DFT results

Compound & Space group & Theory & Result \\
\hline
Mn$_4$Fe$_2$Ga$_3$ & P-3m1 & r²SCAN & N_3d(E$_F$) of Mn in states/(eV·Mn atom) 0.57; N_3d(E$_F$) of Fe in states/(eV·Fe atom) 0.73; N_4s(E$_F$) of Ga in states/(eV·Ga atom) 0.054; N_4p(E$_F$) of Ga in states/(eV·Ga atom) 0.24 \\
RbSnGeTe3 & Cmcm & r2SCAN+rVV10 & N_5s(E$_F$) of Sn in states/(eV·Sn atom) 0.085; N_5p(E$_F$) of Sn in states/(eV·Sn atom) 0.037; N_4s(E$_F$) of Ge in states/(eV·Ge atom) 0.15; N_4p(E$_F$) of Ge in states/(eV·Ge atom) 0.069; N_5s(E$_F$) of Te in states/(eV·Te atom) 0.007; N_5p(E$_F$) of Te in states/(eV·Te atom) 0.20 \\
Zr$_2$SnSiTe$_2$ & P-4m2 & r²SCAN & N_4d(E$_F$) of Zr in states/(eV·Zr atom) 0.31; N_5s(E$_F$) of Sn in states/(eV·Sn atom) 0.011; N_5p(E$_F$) of Sn in states/(eV·Sn atom) 0.060; N_3p(E$_F$) of Si in states/(eV·Si atom) 0.057; N_5s(E$_F$) of Te in states/(eV·Te atom) 0.003; N_5p(E$_F$) of Te in states/(eV·Te atom) 0.045 \\
Sr2GaBiAs & P21/m & r2SCAN+rVV10 & N_4p(E$_F$) of As in states/(eV·As atom) 0.22 \\
Ca2MgPt3Si4 & P-4m2 & r²SCAN & N_3d(E$_F$) of Ca in states/(eV·Ca atom) 0.32; N_5d(E$_F$) of Pt in states/(eV·Pt atom) 0.27; N_3p(E$_F$) of Si in states/(eV·Si atom) 0.46 \\
FeB$_4$ & P6$_3$/mmc & r²SCAN & N_3d(E$_F$) of Fe in states/(eV·Fe atom) 0.96; N_2p(E$_F$) of B in states/(eV·B atom) 0.087 \\
YZr$_2$Cu$_6$ & P6/mmm & r²SCAN & N_4d(E$_F$) of Y in states/(eV·Y atom) 1.04; N_4d(E$_F$) of Zr in states/(eV·Zr atom) 1.41; N_3d(E$_F$) of Cu in states/(eV·Cu atom) 0.10 \\
Sr$_2$Ag$_3$In$_6$ & P-62m & r²SCAN & N_4d(E$_F$) of Sr in states/(eV·Sr atom) 0.34; N_4d(E$_F$) of Ag in states/(eV·Ag atom) 0.039; N_5s(E$_F$) of In in states/(eV·In atom) 0.056; N_5p(E$_F$) of In in states/(eV·In atom) 0.38 \\
Li$_2$Ti$_2$RhIrGa$_2$ & P-4m2 & r²SCAN & N_3d(E$_F$) of Ti in states/(eV·Ti atom) 1.28; N_4d(E$_F$) of Rh in states/(eV·Rh atom) 0.41; N_5d(E$_F$) of Ir in states/(eV·Ir atom) 0.44; N_4s(E$_F$) of Ga in states/(eV·Ga atom) 0.015; N_4p(E$_F$) of Ga in states/(eV·Ga atom) 0.70 \\
Ca$_3$Pd$_8$Ga & R3m & r²SCAN & N_3d(E$_F$) of Ca in states/(eV·Ca atom) 0.097; N_4d(E$_F$) of Pd in states/(eV·Pd atom) 0.45; N_4s(E$_F$) of Ga in states/(eV·Ga atom) 0.032; N_4p(E$_F$) of Ga in states/(eV·Ga atom) 0.21 \\
CaNi$_4$Zn & F-43m & r²SCAN & N_3d(E$_F$) of Ca in states/(eV·Ca atom) 0.43; N_3d(E$_F$) of Ni in states/(eV·Ni atom) 1.19; N_3d(E$_F$) of Zn in states/(eV·Zn atom) 0.004 \\
Ca5Ag2Al & I4/mcm & r²SCAN & N_3d(E$_F$) of Ca in states/(eV·Ca atom) 0.46; N_4d(E$_F$) of Ag in states/(eV·Ag atom) 0.026; N_3p(E$_F$) of Al in states/(eV·Al atom) 0.76 \\
CaLaGa$_2$ & Fm-3m & r²SCAN & N_3d(E$_F$) of Ca in states/(eV·Ca atom) 0.44; N_5d(E$_F$) of La in states/(eV·La atom) 0.65; N_4f(E$_F$) of La in states/(eV·La atom) 0.18; N_4s(E$_F$) of Ga in states/(eV·Ga atom) 0.053; N_4p(E$_F$) of Ga in states/(eV·Ga atom) 0.57 \\
HfTiB$_3$ & Cmcm & r²SCAN & N_5d(E$_F$) of Hf in states/(eV·Hf atom) 0.91; N_3d(E$_F$) of Ti in states/(eV·Ti atom) 0.44; N_2p(E$_F$) of B in states/(eV·B atom) 0.096 \\
Sr$_5$Ca$_2$Sn$_3$N$_2$ & Cmmm & r²SCAN & N_4d(E$_F$) of Sr in states/(eV·Sr atom) 0.093; N_3d(E$_F$) of Ca in states/(eV·Ca atom) 0.044; N_5s(E$_F$) of Sn in states/(eV·Sn atom) 0.040; N_5p(E$_F$) of Sn in states/(eV·Sn atom) 0.29; N_2p(E$_F$) of N in states/(eV·N atom) 0.039 \\
Ti$_3$In & Pm-3m & r²SCAN & N_3d(E$_F$) of Ti in states/(eV·Ti atom) 0.63; N_5s(E$_F$) of In in states/(eV·In atom) 0.018; N_5p(E$_F$) of In in states/(eV·In atom) 0.23 \\
Sc$_5$Zr$_4$ & I4/mmm & r²SCAN & N_3d(E$_F$) of Sc in states/(eV·Sc atom) 1.05; N_4d(E$_F$) of Zr in states/(eV·Zr atom) 1.05 \\
Zr$_4$Zn$_2$In & Cc & r²SCAN & N_4d(E$_F$) of Zr in states/(eV·Zr atom) 0.85; N_3d(E$_F$) of Zn in states/(eV·Zn atom) 0.017; N_5s(E$_F$) of In in states/(eV·In atom) 0.026; N_5p(E$_F$) of In in states/(eV·In atom) 0.23 \\
ZrTaNi$_2$ & Amm2 & r²SCAN & N_4d(E$_F$) of Zr in states/(eV·Zr atom) 0.79; N_5d(E$_F$) of Ta in states/(eV·Ta atom) 1.12; N_3d(E$_F$) of Ni in states/(eV·Ni atom) 0.51 \\
ScPd2Sb & Fm-3m & r²SCAN & N_3d(E$_F$) of Sc in states/(eV·Sc atom) 0.60; N_4d(E$_F$) of Pd in states/(eV·Pd atom) 0.15; N_5s(E$_F$) of Sb in states/(eV·Sb atom) 0.033; N_5p(E$_F$) of Sb in states/(eV·Sb atom) 0.16 \\
Y2Fe3Ga9 & Cmcm & r²SCAN & N_4d(E$_F$) of Y in states/(eV·Y atom) 0.46; N_3d(E$_F$) of Fe in states/(eV·Fe atom) 0.87; N_4s(E$_F$) of Ga in states/(eV·Ga atom) 0.022; N_4p(E$_F$) of Ga in states/(eV·Ga atom) 0.16 \\
Y$_4$AuC$_2$ & Cmcm & r²SCAN & N_4d(E$_F$) of Y in states/(eV·Y atom) 0.55; N_5d(E$_F$) of Au in states/(eV·Au atom) 0.038; N_2p(E$_F$) of C in states/(eV·C atom) 0.18 \\
Sr4Pd2Al3 & C2/m & r²SCAN & N_4d(E$_F$) of Sr in states/(eV·Sr atom) 0.55; N_4d(E$_F$) of Pd in states/(eV·Pd atom) 0.20; N_3p(E$_F$) of Al in states/(eV·Al atom) 0.55 \\
Sr$_6$In$_2$Ga & Fmmm & r²SCAN & N_4d(E$_F$) of Sr in states/(eV·Sr atom) 0.58; N_5s(E$_F$) of In in states/(eV·In atom) 0.048; N_5p(E$_F$) of In in states/(eV·In atom) 0.62; N_4s(E$_F$) of Ga in states/(eV·Ga atom) 0.033; N_4p(E$_F$) of Ga in states/(eV·Ga atom) 0.76 \\